Computed values

Within PBEsol, a neutral S vacancy defect (site 3 of 5) in Zn6Cd2S5Se3 (#156) (48-atom cell) is found to have a calculated widest gap near the Fermi level of 0.788 eV and a calculated gap between filled and empty levels of 0.788 eV. C5H5N2NaO4 (P-1) was studied in r2SCAN+rVV10 and r2SCAN, where its electron Frohlich coupling equals 9.24, its hole Frohlich coupling equals 5.64 and its mean longitudinal polar phonon equals 41 meV. Within MACE-MPA-0 (machine-learned potential), Ni5Ge (C2/m) is found to have a shear modulus (Hill average) of 68.08 GPa, a Young's modulus (Hill average) of 182.7 GPa, a Poisson's ratio (Hill average) of 0.342, a longitudinal speed of sound in a polycrystal of 5.603 km/s, a transverse speed of sound in a polycrystal of 2.745 km/s and an elastic Debye temperature of 410.1 K. Within r²SCAN, γ-MoNa2O4 is found to have a bulk modulus of 38 GPa. Within HSE06, NpPb2Rb3Te6 (#12) is found to have a calculated band gap of 0.0 eV. I41/a SrMoO4(001) on Pnma Sb2S3(100) was studied in r2SCAN+rVV10 with HSE06 band edges, where its valence offset (film less substrate) equals -2.45 eV and its conduction offset (film less substrate) equals 0.948 eV. Ga4BP4Sb (#160) (at 3 GPa) was studied in r²SCAN, where its density of states within about 0.2 eV of the Fermi level equals 0.103 states/eV per atom. Within r²SCAN, Be7Zn2S8 (#115) is found to have a density of 2.78 g/cm³ and a cohesive energy of 4.18 eV/atom. Mn2YS4 (#2) was studied in r²SCAN, where its nearest neighbours (Mn–S) equals 2.39 Å and its nearest neighbours (Y–S) equals 2.68 Å. MnCu4Si2S7 (#5) (at 600 K) was studied in r²SCAN, where its median free path (heat carriers) equals 70 nm, its median speed (heat carriers) equals 3.0 km/s and its median lifetime (heat carriers) equals 19 ps. Within HSE06, Li on Ga's site next to interstitial Be in wurtzite GaN (P63mc) (remark: Li_Ga–Be_i can rearrange into a lower defect) is found to have a binding energy (positive if they attract) (Li_Ga(-1) + Be_i(+2) → Li_Ga–Be_i(+1)) of 3.01 eV. AuCaBa3 (#221) was studied in r²SCAN, where its colour CIELAB (L*) equals 85, its colour CIELAB (a*) equals -1, its colour CIELAB (b*) equals 14 and its colour CIELAB (C*) equals 14. Be5Co6Si (#65) was studied in HSE06, where its calculated band gap equals 0.0 eV. CaTi3O7 (Pnma) was studied in r2SCAN+U, where its net magnetic moment equals 0.0 μB per atom. MgAl2Se4 (P-42m) was studied in r²SCAN, where its shear modulus (Hill average) equals 22.45 GPa, its Young's modulus (Hill average) equals 57.65 GPa, its elastic constant C11 equals 66.94 GPa, its elastic constant C12 equals 47.50 GPa and its elastic constant C13 equals 29.39 GPa. Within r2SCAN+rVV10, hexagonal Tc(10-10) on a cubic ZnGa2O4(100) substrate is found to have a shortest distance across of 2.00 Å.